Computed values

[PBEsol] YBiHf2O8 in P2: volume of the conventional unit cell = 153.4 Å³, number of formula units Z = 1, volume per atom = 12.78 Å³
[PBEsol] AlGaSTe2 in Cc, monoclinic: unit cell volume (20 atoms) = 563.0 Å³, volume per atom = 28.15 Å³
[r2SCAN+rVV10] Zr2CrFe3 in R-3m (remark: not the ground state; doubtful): cell volume V (hexagonal axes, 18 atoms) = 266.8 Å³, volume per atom = 14.82 Å³
[r2SCAN] VMg5O6 in C2/m, monoclinic: unit cell volume (24 atoms) = 225.4 Å³, volume per atom = 9.393 Å³